The (010) face of ordered Cd0.2Zn0.8O (space group Cmc21) was studied in r²SCAN, where its specific surface energy equals 1.04 J/m^2.
Within r²SCAN, HfPtCuZn (space group F-43m) is found to have a volume-normalized absorption cross section of a small nanosphere in water (400–700 nm) of 19 μm²/μm³ and a volume-normalized absorption cross section of a small nanosphere in water (700–1350 nm) of 5.3 μm²/μm³.
Cs3Cr2H9 (space group P63/mmc) was studied in HSE06, where its calculated electronic band gap equals 4.76 eV.
Within r²SCAN, Mg3TeSe2 (space group C2/c) is found to have a density of 4.42 g/cm^3, a signed distance to the hull of all other phases (positive above) of 60 meV atom⁻¹ and a cohesive energy (E_coh) of 3.35 eV per atom.